Computed values

At the r2SCAN level, ordered Hf0.75Zr0.25O2 (P-42m, tetragonal) shows a conventional cell volume of 133.7 Å³, a number of atoms in the cell of 12 and a volume per atom of 11.14 Å³.
According to PBEsol, cesium hexafluorobromate (R-3m, rhombohedral) has a unit cell volume (hexagonal axes, 24 atoms) of 457.0 Å³.
At the PBEsol level, BaTi3O6 (R32, rhombohedral) shows a cell volume (hexagonal axes, Z = 3) of 349.9 Å³.
According to r2SCAN+rVV10, K2Ba5Mg4Mn8As12 (I4/mmm, tetragonal) has a cell volume of 1484 Å³, a number of formula units Z of 2 and a volume per atom of 23.94 Å³.
According to PBEsol, KAlSTe (Pmm2, orthorhombic) has a volume of the unit cell (Z = 1) of 126.2 Å³ and a volume per atom of 31.54 Å³.
According to r2SCAN+rVV10, chromyl fluoride (P-421m, tetragonal) has a cell volume (10 atoms) of 138.9 Å³.
At the PET-OMat-S (machine-learned potential) level, HfAl3C2N2 (C2/m, monoclinic) shows a cell volume of 166.3 Å³ and a number of formula units Z of 2.
According to r2SCAN+D4, AlSiP (Cm) has a unit cell volume (Z = 4) of 244.1 Å³.
According to PET-MAD-S 1.6 (machine-learned potential), Na3ScF2I4 (I4/mmm, tetragonal) has a volume of the unit cell (20 atoms) of 869.2 Å³.
According to r2SCAN, δ-manganese sesquioxide has a unit cell volume of 189.6 Å³ and a number of atoms in the cell of 20.
According to PET-OMat-S (machine-learned potential), Mg4RhAu (Cmmm, orthorhombic) has a cell volume V of 217.6 Å³ and a number of atoms in the cell of 12.
At the PBE+D3(BJ) level, Ag2HgGeS4 (I-4) shows a unit cell volume of 369.4 Å³ and a number of atoms in the cell of 16.
According to PET-OMAD-S (machine-learned potential), Mg3Sr3As4P2 (P-62m, hexagonal) (remark: doubtful: the cells may differ in a second way, such as a distortion that only some of them made, so their differences needn't come from the stated change) has a unit cell volume (Z = 1) of 290.7 Å³ and a volume per atom of 24.23 Å³.
According to r2SCAN+rVV10, Hf3Be5Tl (R-3m, rhombohedral) has a unit cell volume (hexagonal axes, Z = 6) of 811.6 Å³.
According to r2SCAN+rVV10, Ca2AuBi (Fm-3m, cubic) has a unit cell volume (Z = 4) of 426.7 Å³.
At the PET-OMat-S (machine-learned potential) level, URhAl (P-62m, hexagonal) shows a unit cell volume of 168.0 Å³ and a number of formula units Z of 3.
According to r2SCAN+rVV10, BiAuO(SO4) (P-1) has a cell volume V of 239.4 Å³ and a number of atoms in the cell of 16.
At the PBEsol level, ZrMoNiSi3 (Amm2, orthorhombic) shows a unit cell volume of 176.0 Å³, a number of formula units Z of 2 and a volume per atom of 14.67 Å³.
According to PBEsol, RhPtNi2 (I-4m2) has a conventional cell volume of 99.34 Å³ and a number of atoms in the cell of 8.
At the PBE+D3(BJ) level, ordered K2Zn0.5Cd1.5O3 (P1, triclinic) shows a cell volume (14 atoms) of 247.7 Å³.
At the BEEF-vdW level, TlZrS2Cl (P21/m) shows a unit cell volume of 281.3 Å³ and a number of atoms in the cell of 10.
At the MACE-MPA-0 (machine-learned potential) level, Co2NiSn4 (R-3m, rhombohedral) shows a cell volume V (hexagonal axes, Z = 3) of 388.3 Å³.
According to MACE-MPA-0 (machine-learned potential), CaB6 (Pm-3m) has a volume of the unit cell (Z = 1) of 70.40 Å³ and a volume per atom of 10.06 Å³.
At the PBEsol level, SrPdCl6 (R-3) shows a volume of the unit cell (hexagonal axes) of 598.8 Å³ and a number of atoms in the cell of 24.